DFT results

AuTa2F12 (space group P-1); r2SCAN+rVV10; phonon cut-off frequency ν_max: 738 cm^-1; maximum ω_LO(Γ): 737 cm^-1; phonon band centre: 284 cm^-1; Debye temp. (from avg. phonon frequency): 544 K; width of the widest forbidden frequency range between phonon bands: 35 cm^-1; zero-point energy correction: 52.7 meV/atom
SrCaZnAs2 (space group Cmc21, No. 36); r2SCAN+rVV10; phonon cut-off frequency ν_max: 263 cm^-1; phonon band centre: 146 cm^-1; Debye temp. (from avg. phonon frequency): 280 K; width of the widest forbidden frequency range between phonon bands: 0 cm^-1; zero-point energy correction: 27.1 meV/atom; specific isochoric heat capacity c_v at T = 298 K: 0.347 J/(g K)
9R-caesium nickel fluoride; r2SCAN+U; phonon cut-off frequency ν_max: 463 cm^-1; maximum ω_LO(Γ): 460 cm^-1; phonon band centre: 221 cm^-1; Debye temp. (from avg. phonon frequency): 423 K; width of the widest forbidden frequency range between phonon bands: 22 cm^-1; zero-point energy correction: 41.0 meV/atom